First-principles data

With r2SCAN+rVV10, we obtain for Tl₂ReI₂Br₄ (C2/m, #12) a size of the spin moment per rhenium atom with spin-orbit interaction included of 1.86 μ_B.
With r2SCAN, we obtain for SrSiF (R-3m) (at 300 K) a lattice heat conductivity of 8.3 W m⁻¹ K⁻¹, a lattice thermal conductivity κl in the absence of isotopic disorder of 8.4 W m⁻¹ K⁻¹, a lattice thermal conductivity κL for 100 nm grains of 5.0 W m⁻¹ K⁻¹, a lattice thermal diffusivity αL of 4.6 mm²/s, a heat capacity at constant volume (Cv) of 1.81 MJ/(m³ K) and a heat-capacity-weighted phonon–phonon linewidth in per cent of frequency of 1.3.
Calculations on LaAm₄O(BO₃)₃ (Cm, #8) with r2SCAN yield a total spin mag. moment incl. SO coupling of 27.43 μB per formula unit.
With LDA, we obtain for Y₂ZrN₃ (P-3m1, #164) a density of electronic states g(E) within roughly 0.2 eV on either side of the Fermi level of 0.194 states/eV per atom.